Simulation summary

TiTa2Nb3 (space group P4/mmm) by PET-OMAD-S (machine-learned potential) → unit cell volume 104.1 Å³, number of atoms in the cell 6
CrTaCl7 (space group P42/mmc) by r2SCAN+rVV10 → unit cell volume (Z = 2) 485.5 Å³
CoNb6 (space group I4/mmm) by GFN1-xTB (tight binding) → unit cell volume 241.3 Å³, number of atoms in the cell 14
TiTaVO6 (space group I41md) by r2SCAN+U → unit cell volume (72 atoms) 784.1 Å³, volume per atom 10.89 Å³
Cu2CrF5 (space group C2/c) by PBE+U → unit cell volume (Z = 4) 401.3 Å³
beta-HgS (space group F-43m) by r2SCAN+D3(BJ) → unit cell volume 206.0 Å³, number of atoms in the cell 8
Ba2NiCuN (space group P4/mmm) by r²SCAN → unit cell volume 115.6 Å³, number of atoms in the cell 5, volume per atom 23.13 Å³
HfTi3Si4 (space group Pmc21) by GGA-PBEsol → unit cell volume 241.7 Å³, number of atoms in the cell 16
Ca4CdAg3 (space group Im-3m) by r²SCAN → unit cell volume (16 atoms) 411.7 Å³, volume per atom 25.73 Å³
Nb3Ir (space group Pm-3n) by r²SCAN → unit cell volume (8 atoms) 136.5 Å³
rock-salt RbF (space group Fm-3m) by PET-MAD (a learned potential that was trained on r2SCAN), at its own relaxed structure and not DFT's → unit cell volume 177.8 Å³, number of formula units Z 4, volume per atom 22.22 Å³
LiSrH2I (space group Cmcm) by r²SCAN → unit cell volume (40 atoms) 842.8 Å³